In4 Mn1 Pb1 S8 [R3m]; r2SCAN; formation energy: -0.73 eV/atom
C10H12N2NiO6S2 [P-1]; r2SCAN+rVV10; shear modulus: 13.8 GPa; Young's modulus: 35.8 GPa; Poisson ratio: 0.30; density: 2.04 g/cm³; hydrostatic bulk modulus: 22.4 GPa; universal anisotropy index: 5.1
Ag1 Ca1 Sb1 [Pnma]; r2SCAN; rms displacement at 298 K (Ca, a): 0.106 Å; rms displacement at 298 K (Ca, b): 0.108 Å; rms displacement at 298 K (Ca, c): 0.111 Å; rms displacement at 298 K (Ag, a): 0.177 Å; rms displacement at 298 K (Ag, b): 0.135 Å; rms displacement at 298 K (Ag, c): 0.120 Å
(Gd0.875Y0.125)2Ti2O7 [Fd-3m], random mixed crystal; HSE06; computed band gap: 4.44 eV